First-principles data

Calculations on GeV2O6 in P-1 with r2SCAN+U and HSE06 yield an optical dielectric constant of 5.14, a lattice contribution to the permittivity ε_latt of 22.5, a RI of 2.27, a double refraction of 0.562, a normal-incidence reflectance below the band gap of 0.150 and an electronic polarisability of 12.9 Å³ per formula unit. With r2SCAN and r2SCAN+rVV10, we obtain for ErSeI in Pmmn an optical dielectric constant of 5.05, a lattice contribution to the permittivity ε_latt of 5.06, a RI of 2.25, a double refraction of 0.247, a normal-incidence reflectance below the band gap of 0.147 and an electronic polarisability of 14.0 Å³ per formula unit. With HSE06, we obtain for CaLa2ZrO6 in R-3 an optical dielectric constant of 4.02, a RI of 2.00, a double refraction of 0.050, a normal-incidence reflectance below the band gap of 0.112 and an electronic polarisability of 17.8 Å³ per formula unit. With HSE06, we obtain for monoclinic cerium tantalate an optical dielectric constant of 4.46, a RI of 2.11, a double refraction of 0.049, a normal-incidence reflectance below the band gap of 0.128 and an electronic polarisability of 10.3 Å³ per formula unit. With r2SCAN+U and HSE06, we obtain for CsCoF3 in C2/m an optical dielectric constant of 2.39, a lattice contribution to the permittivity ε_latt of 4.07, a RI of 1.55, a double refraction of 0.017, a normal-incidence reflectance below the band gap of 0.046 and an electronic polarisability of 6.29 Å³ per formula unit. With PBE+D3, we obtain for carobbiite (potassium fluoride) an optical dielectric constant of 1.99. Experimentally, KF (Fm-3m) has an electronic permittivity of 1.85. Calculations on Cu2Ti3O8 in C2/m with r2SCAN and HSE06 yield an optical dielectric constant of 5.06, a lattice contribution to the permittivity ε_latt of 33.4, a RI of 2.25, a double refraction of 0.274, a normal-incidence reflectance below the band gap of 0.148 and an electronic polarisability of 19.4 Å³ per formula unit. Calculations on FeAsO4 in Imma with HSE06 yield an optical dielectric constant of 3.57, a RI of 1.89, a double refraction of 0.117, a normal-incidence reflectance below the band gap of 0.095 and an electronic polarisability of 8.83 Å³ per formula unit. Calculations on Fe(CO3)(O2) in P1 with HSE06 yield an optical dielectric constant of 4.48, a RI of 2.12, a double refraction of 0.646, a normal-incidence reflectance below the band gap of 0.128 and an electronic polarisability of 9.57 Å³ per formula unit. With r2SCAN and r2SCAN+rVV10, we obtain for CaY2Se4 in Imma an optical dielectric constant of 5.89, a lattice contribution to the permittivity ε_latt of 7.63, a RI of 2.43, a double refraction of 0.081, a normal-incidence reflectance below the band gap of 0.173 and an electronic polarisability of 28.9 Å³ per formula unit. Calculations on LaAlV2O8 in P-3m1 with r2SCAN (remark: has imaginary modes) yield an optical dielectric constant of 3.72, a RI of 1.93, a double refraction of 0.140, a normal-incidence reflectance below the band gap of 0.100, an electronic polarisability of 18.5 Å³ per formula unit and a maximum polar-mode LO frequency ωLO of 987 cm^-1. With HSE06, we obtain for DyAg(C2O4)(SO4)·H2O in C2/m an optical dielectric constant of 2.72, a RI of 1.65, a double refraction of 0.091, a normal-incidence reflectance below the band gap of 0.060 and an electronic polarisability of 16.3 Å³ per formula unit. With r2SCAN, we obtain for RbAsF6 (rubidium hexafluoroarsenate) in R-3 an optical dielectric constant of 1.97, a lattice contribution to the permittivity ε_latt of 2.61, a RI of 1.40, a double refraction of 0.012, a normal-incidence reflectance below the band gap of 0.028 and an electronic polarisability of 7.01 Å³ per formula unit. Calculations on TbBi2O4I in P4/mmm with r2SCAN yield an optical dielectric constant of 5.97, a lattice contribution to the permittivity ε_latt of 19.6, a RI of 2.44, a double refraction of 0.190, a normal-incidence reflectance below the band gap of 0.176 and an electronic polarisability of 22.1 Å³ per formula unit. With HSE06, we obtain for NaAg3O2 in Ibam an optical dielectric constant of 5.25, a RI of 2.29, a double refraction of 0.127, a normal-incidence reflectance below the band gap of 0.154 and an electronic polarisability of 13.3 Å³ per formula unit. With r2SCAN, we obtain for P2O5 in Fdd2 an optical dielectric constant of 2.43, a lattice contribution to the permittivity ε_latt of 2.29, a RI of 1.56, a double refraction of 0.045, a normal-incidence reflectance below the band gap of 0.048 and an electronic polarisability of 6.84 Å³ per formula unit. In experiments on it, the refractive index is 1.578 (orthorhombic, at 589 nm, middle principal value, metastable phase) and the size of the birefringence is 0.044 (orthorhombic (metastable)).